Calculated properties

With r²SCAN with HSE06 band edges, we obtain for Li on the Zn site in orthorhombic Mg3ZnO4 [Cmmm, #65] (at the chemical potential limit most favorable to the defect) (remark: further charges may be stable) a formation energy with Fermi level at valence band top (charge +1) of 1.85 eV, a formation energy with Fermi level at valence band top (charge 0) of 0.95 eV and a formation energy with Fermi level at valence band top (charge -1) of 2.02 eV.

With r²SCAN+rVV10 with HSE06 band edges, we obtain for antisite Cs on the Tm sublattice in orthorhombic CsTmZnTe3 [Cmcm, #63] (at the chemical potential limit most favorable to the defect) (remark: further charges may be stable) a formation energy with Fermi level at valence band top (charge -1) of 2.79 eV and a formation energy with Fermi level at valence band top (charge -2) of 3.57 eV.

Calculations on Li on Sr's site in SrNiF6 [R-3m] (in the growth that favours it most) with r²SCAN with HSE06 band edges yield a formation energy with Fermi level at valence band top (charge 0) of 4.00 eV and a formation energy with Fermi level at valence band top (charge -1) of 4.26 eV.

With r²SCAN with HSE06 band edges, we obtain for Fe on the Zn site in cubic Zn8Se7S [F-43m, #216] (16e site, x = 0.62, y = 0.62, z = 0.62, in the growth limit that most favours the defect) a formation energy with Fermi level at valence band top (charge +1) of -0.40 eV, a formation energy with Fermi level at valence band top (charge 0) of 0.31 eV and a formation energy with Fermi level at valence band top (charge -1) of 2.68 eV.